Within DFT (r2SCAN), CuCd2AlS4 [I-4, no. 82] is found to have an electronic dielectric permittivity ε_el (r2SCAN meta-GGA) of 5.91.

Ba2AlTaO6 [Fm-3m] was studied in DFT (r2SCAN), where its electronic dielectric permittivity ε_el (r2SCAN meta-GGA) equals 4.31.

When HgSe (F-43m) is measured, the electronic permittivity is 12. Within DFT (r2SCAN), cinnabar-type HgSe [P3221] is found to have an electronic dielectric permittivity ε_el (r2SCAN meta-GGA) of 10.11.

BeAl2O4 [R-3, no. 148] was studied in DFT (r2SCAN), where its electronic dielectric permittivity ε_el (r2SCAN meta-GGA) equals 2.69.

La2OS2 [P2_1/c, no. 14] was studied in DFT (r2SCAN), where its electronic dielectric permittivity ε_el (r2SCAN meta-GGA) equals 5.74.

Within DFT (r2SCAN), AgAlTeSe [I2_12_12_1, no. 24] is found to have an electronic dielectric permittivity ε_el (r2SCAN meta-GGA) of 6.89.

Within DFT (r2SCAN), AlBO3 [P6_322, no. 182] is found to have an electronic dielectric permittivity ε_el (r2SCAN meta-GGA) of 3.10.

Within DFT (r2SCAN), NbO2F [R-3m] is found to have an electronic dielectric permittivity ε_el (r2SCAN meta-GGA) of 3.62.